Computed values

1. LuFeSi (P-62m): GGA-PBEsol (remark: another spin order may be lower) net magnetic moment 1.59 μB/formula unit